Crystal & Space group & Case & Theory & Remark & Result \\
\hline
C18H30Cl2O2P2PtS2 & P-1 & - & r²SCAN+rVV10 & - & E_coh (SOC) 4.39 eV atom⁻¹ \\
Mn2Fe & C2/c & (001) surface, 3.9 Å film & r²SCAN+rVV10 & doubtful: it includes the strain energy of another functional's geometry & surface energy 3.16 J m⁻² \\